## hausmannite (Mn<sub>3</sub>O<sub>4</sub>)
r2SCAN+U results
coefficient of thermal expansion (CTE) in the a direction at 300 K: 1.9 10⁻⁶/K
thermal expansion coefficient along the b axis at 300 K: 1.9 10⁻⁶/K
lattice thermal expansion coefficient (1/c)(dc/dT) at 300 K: 17.5 10⁻⁶/K
expt.: linear thermal expansion coefficient = 8.8 10⁻⁶/K (298 to 1073 K)

## SrCaSn (Pnma)
r²SCAN results
coefficient of thermal expansion (CTE) in the a direction at 300 K: 16.8 10⁻⁶/K
thermal expansion coefficient along the b axis at 300 K: 17.1 10⁻⁶/K
lattice thermal expansion coefficient (1/c)(dc/dT) at 300 K: 12.6 10⁻⁶/K

## alpha-MoO<sub>3</sub>
r2SCAN+rVV10 results
coefficient of thermal expansion (CTE) in the a direction at 300 K: 46.0 10⁻⁶/K
thermal expansion coefficient along the b axis at 300 K: -1.3 10⁻⁶/K
lattice thermal expansion coefficient (1/c)(dc/dT) at 300 K: 3.0 10⁻⁶/K

## triclinic RuSi<sub>4</sub>P<sub>4</sub> (P1, #1)
r²SCAN results
coefficient of thermal expansion (CTE) in the a direction at 300 K: 4.5 10⁻⁶/K
thermal expansion coefficient along the b axis at 300 K: 5.3 10⁻⁶/K
lattice thermal expansion coefficient (1/c)(dc/dT) at 300 K: 4.7 10⁻⁶/K

## Sn4P3 (R-3m)
r²SCAN results
coefficient of thermal expansion (CTE) in the a direction at 300 K: 15.3 10⁻⁶/K
thermal expansion coefficient along the b axis at 300 K: 15.3 10⁻⁶/K
lattice thermal expansion coefficient (1/c)(dc/dT) at 300 K: 23.0 10⁻⁶/K